{"compound": "hexagonal MoTe2", "space_group": "P-6m2, #187", "system": "freestanding sheet, 2 layers thick", "method": "LAK", "remark": "doubtful", "electron effective mass [m0]": 0.55}
{"compound": "a-Ge0.16Te0.63Se0.21", "method": "r2SCAN with HSE06's shift", "remark": "a learned potential made the glass; this method failed a lab check: Tauc gap, between like materials", "calculated Tauc gap [eV]": 0.747}
{"compound": "orthorhombic GaRhS3", "space_group": "Pnma, #62", "method": "r2SCAN + SOC", "a-axis electrical conductivity per relaxation time σ/τ of the undoped material at 900 K [×10¹⁸ per Ω m s]": 0.00032, "intrinsic σ/τ along b at 900 K [×10¹⁸ per Ω m s]": 0.00068, "undoped conductivity σ along lattice vector c divided by scattering time τ at 900 K [×10¹⁸ per Ω m s]": 0.00030}
{"compound": "orthorhombic VFe4Ga3", "space_group": "Fmmm, #69", "method": "r²SCAN", "total magnetic moment per atom [μB/atom]": 0.00}
{"compound": "rhombohedral Sc4MgIr2Cu", "space_group": "R-3m, #166", "method": "r²SCAN", "avg. Bader charge (Sc) [e]": 1.51, "avg. Bader charge (Mg) [e]": 1.38, "avg. Bader charge (Ir) [e]": -3.23, "avg. Bader charge (Cu) [e]": -0.96}
{"compound": "monoclinic Sc4Co2Sn5", "space_group": "P2/m, #10", "method": "r²SCAN", "intraband plasma frequency [eV]": 3.65, "Fermi velocity vF (rms) [×10⁵ m/s]": 5.32, "λ × ρ0 [×10⁻¹⁶ Ω m²]": 20.8, "lowest free-carrier plasma energy [eV]": 2.44, "ωp,max [eV]": 5.05, "resistivity–mean free path product along the best axis [×10⁻¹⁶ Ω m²]": 11.4}
{"compound": "tetragonal Al3PAs2", "space_group": "I-4m2, #119", "system": "+1.6% isotropic strain within the (110) plane", "method": "PBEsol", "lowest zone-center optical phonon frequency (negative if imaginary) [1/cm]": 88.76, "orientation-averaged phonon thermal conductivity at 300 K [W/(m K)]": 41.87, "in-plane (⊥ c) lattice thermal conductivity at 300 K [W/(m K)]": 46.04, "directionally averaged lattice thermal conductivity at 300 K without isotope scattering [W/(m K)]": 41.87}
{"compound": "ML germanium monosulfide contacted by tantalum diselenide", "method": "r2SCAN+rVV10 with HSE06 band edges", "remark": "this method failed a lab check: a barrier's change between two contacts, against spectra", "Schottky barrier Φn [eV]": 2.128, "Schottky barrier Φp [eV]": 0.272}
{"compound": "orthorhombic Pd14CuSi", "space_group": "Amm2, #38", "method": "r²SCAN", "intraband plasma frequency [eV]": 3.38, "Fermi velocity vF (rms) [×10⁵ m/s]": 2.37, "λ × ρ0 [×10⁻¹⁶ Ω m²]": 11.7, "lowest free-carrier plasma energy [eV]": 2.53, "ωp,max [eV]": 3.81, "resistivity–mean free path product along the best axis [×10⁻¹⁶ Ω m²]": 9.73}
{"compound": "orthorhombic Y2HfIr2In3", "space_group": "Amm2, #38", "method": "r²SCAN", "intraband plasma frequency [eV]": 3.56, "Fermi velocity vF (rms) [×10⁵ m/s]": 4.72, "λ × ρ0 [×10⁻¹⁶ Ω m²]": 20.1, "lowest free-carrier plasma energy [eV]": 2.73, "ωp,max [eV]": 4.71, "resistivity–mean free path product along the best axis [×10⁻¹⁶ Ω m²]": 12.9}
{"compound": "rhombohedral La2H4S", "space_group": "R-3m, #166", "method": "r²SCAN", "upper limit of the phonon spectrum [1/cm]": 1222, "frequency of the highest longitudinal optical (LO) mode at the Γ point [1/cm]": 1222, "average phonon frequency [1/cm]": 567, "θD (from mean phonon frequency) [K]": 1088, "largest phonon DOS gap [1/cm]": 84, "zero-point energy correction [meV per atom]": 105.5}
{"compound": "orthorhombic AgHg2BS4", "space_group": "Pmn2_1, #31", "method": "r2SCAN + SOC", "remark": "The undoped crystal's own electrons and holes change the coefficient by 10 μV/K or more up to 10¹⁸ per cm³ at 900 K, and the second set's often at heavier doping and lower temperature too. Those values hang on the gap, and on giving electrons and holes the same relaxation time. r2SCAN usually makes a gap too narrow. HSE06 gives these bands a gap of 1.63 eV", "Seebeck coefficient along a at zero doping and T = 600 K [μV K⁻¹]": -674, "Seebeck coefficient along a at zero doping and T = 900 K [μV K⁻¹]": -465, "thermopower S (undoped, b direction, 600 K) [μV K⁻¹]": -579, "thermopower S (undoped, b direction, 900 K) [μV K⁻¹]": -415, "intrinsic Scc(600 K) [μV K⁻¹]": -693, "intrinsic Scc(900 K) [μV K⁻¹]": -471}
{"compound": "RuRh", "space_group": "P-3m1", "method": "PBEsol", "atomic volume [A^3/atom]": 13.4}
{"compound": "monoclinic TiPd3Pt6", "space_group": "P2_1/m, #11", "method": "r²SCAN", "maximum ρλ over the transport axes [×10⁻¹⁶ Ω m²]": 16.9}
{"compound": "a-Ge0.2Sb0.22Te0.27Se0.31", "method": "r2SCAN+rVV10", "remark": "a learned potential made the glass", "volumetric mass density [g/cc]": 5.30}
{"compound": "cubic BaLaRh4", "space_group": "F-43m, #216", "method": "r²SCAN", "5p-projected electron count per Ba site in the occupied bands": 5.8, "Ba 5p-band center vs. EF (occupied states) [eV]": -12.86, "5d-projected electron count per La site in the occupied bands": 2.3, "La 5d-band center vs. EF (occupied states) [eV]": -2.33, "4f-projected electron count per La site in the occupied bands": 0.3, "La 4f-band center vs. EF (occupied states) [eV]": -1.44}
{"compound": "monoclinic MnAl4", "space_group": "Cm, #8", "system": "(010)-oriented surface, Mn-terminated, with Al beneath", "method": "r²SCAN", "WF [eV]": 4.32}
{"compound": "KSnSb", "space_group": "P63mc", "system": "electrons", "method": "HSE06 + SOC", "highest power factor normalised by the relaxation time at 300 K [×10¹⁰ W/(m K² s)]": 16, "highest power factor normalised by the relaxation time at 600 K [×10¹⁰ W/(m K² s)]": 45, "highest power factor normalised by the relaxation time at 900 K [×10¹⁰ W/(m K² s)]": 80}
{"compound": "SrPdGaAl", "space_group": "R3m", "method": "r²SCAN", "μ_Sr [Bohr magnetons]": 0.09, "μ_Pd [Bohr magnetons]": 0.11, "μ_Ga [Bohr magnetons]": 0.05, "μ_Al [Bohr magnetons]": 0.06}
{"compound": "rhombohedral MnSiF6", "space_group": "R-3, #148", "system": "temperature: 300", "method": "Boltzmann equation in PET-OMat, on a structure that the potential relaxed and DFT didn't", "relative coherence contribution to the lattice thermal conductivity at 300 K (BTE, machine-learned potential) [%]": 8.97, "τ_4ph⁻¹/τ_tot⁻¹ for heat-carrying phonons at T = 300 K (machine-learned potential, Boltzmann equation) [%]": 24.1, "Λ at κ_cum/κL = 0.5 (MLP-based phonon BTE, 300 K) [nm]": 13.5, "lattice thermal conductivity along the a axis at 300 K from the Boltzmann transport equation with a machine learning interatomic potential [W/(m K)]": 2.30, "MLIP-BTE κl ∥ b at 300 K [W/(m K)]": 2.30, "lattice thermal conductivity along the c axis at 300 K (BTE, MLIP) [W/(m K)]": 2.95}
{"compound": "Al0.625Ga0.375Sb/In0.125Al0.875Sb heterojunction, strained to AlSb (001)", "method": "HSE06 + SOC", "conduction band discontinuity ΔEc (positive if higher in In0.125Al0.875Sb) [eV]": 0.063, "valence band discontinuity ΔEv (positive if higher in Al0.625Ga0.375Sb) [eV]": 0.090, "calculated bandgap of Al0.625Ga0.375Sb [eV]": 1.286, "calculated bandgap of In0.125Al0.875Sb [eV]": 1.439}
{"compound": "AgCd2AlS4", "space_group": "I-42m", "method": "Boltzmann equation in the hybrid HSE06", "off-diagonal fraction κOD/κL at 300 K from phonon Boltzmann transport at the HSE06 level [%]": 3.19, "HSE06 Boltzmann-transport lattice thermal conductivity anisotropy (highest/lowest direction) at 300 K": 1.05, "LTC in the most thermally resistive direction at 300 K from the phonon Boltzmann equation at the HSE06 level [W/(m K)]": 2.73, "mean relative phonon linewidth at 300 K (BTE, HSE06) [%]": 2.52, "orientationally averaged κph at T = 300 K from the BTE with HSE06 force constants [W/(m K)]": 2.82, "HSE06 mean lattice thermal conductivity κ_lat at 300 K including boundary scattering in 20 nm grains [W/(m K)]": 0.805}
{"compound": "monoclinic NaTiO(PO4)", "space_group": "P2_1/c, #14", "method": "r²SCAN", "elastic constant C11 [GPa]": 132, "elastic constant C12 [GPa]": 64.2, "elastic constant C13 [GPa]": 52.0, "elastic constant C22 [GPa]": 257, "elastic constant C23 [GPa]": 67.5, "elastic constant C33 [GPa]": 173}
{"compound": "tetragonal In12Bi3Sb", "space_group": "P4/mmm, #123", "method": "r2SCAN+rVV10", "400–700 nm absorption cross section per volume of a sphere in water in the small-particle limit [μm²/μm³]": 7.2, "700–1350 nm absorption cross section per volume of a sphere in water in the small-particle limit [μm²/μm³]": 1.5}
{"compound": "Sr3NF3", "space_group": "Pm-3m", "system": "(100) surface, ending in Sr2NF over SrF2, from the bulk band edges", "method": "r²SCAN", "surface ionization potential (IP) [eV]": 2.25}
{"compound": "tetragonal V4Zn5", "space_group": "I4/mmm, #139", "method": "r²SCAN", "maximum atomic magnetic moment μ_max [Bohr magnetons]": 0.83, "spontaneous magnetization [T]": 0.00, "Fermi-level spin polarization magnitude [%]": 0.00, "energy of the lowest non-ferromagnetic order relative to the ferromagnetic state [meV per magnetic atom]": -5}
{"compound": "monoclinic CdMn2Cl6", "space_group": "C2/m, #12", "method": "r2SCAN+U+rVV10", "electron effective mass parallel to the layers [m0]": 0.51, "density of states effective mass for electrons [m0]": 0.54, "Nc at 300 K [cm⁻³]": 1e+19, "ΔE to next CB (same spin) [eV]": 0.08, "hole mass [m0]": 2.3, "effective mass of holes within the layers [m0]": 1.6}
{"compound": "monoclinic CoIr2S5", "space_group": "C2/c, #15", "method": "r2SCAN+rVV10", "formation energy per atom [eV atom⁻¹]": -0.43}
{"compound": "a-AlYSrOxNy (Al:Y:Sr = 54:32:14, O:N = 88:12)", "method": "r2SCAN+rVV10", "remark": "a learned potential made the glass", "harmonic heat capacity at 100 K [J g⁻¹ K⁻¹]": 0.212, "harmonic heat capacity at 150 K [J g⁻¹ K⁻¹]": 0.329, "harmonic heat capacity at 200 K [J g⁻¹ K⁻¹]": 0.423, "harmonic heat capacity at 250 K [J g⁻¹ K⁻¹]": 0.495, "harmonic heat capacity at 300 K [J g⁻¹ K⁻¹]": 0.550, "harmonic heat capacity at 400 K [J g⁻¹ K⁻¹]": 0.624}
{"compound": "PuTiBr6", "space_group": "C2/m", "method": "r2SCAN+U+rVV10", "electron effective mass at 13° from [10−1] [m0]": 1.9, "electron effective mass at 14° from [101] [m0]": 7.8, "me* along b [m0]": 12}
{"compound": "monoclinic CaCuF5", "space_group": "C2/c, #15", "method": "r²SCAN", "formation energy per atom [eV atom⁻¹]": -2.76}
{"compound": "tetragonal CoNi2Cd3", "space_group": "P4/mmm, #123", "method": "HSE06", "lowest zone-center optical phonon frequency (negative if imaginary) [1/cm]": 95.28}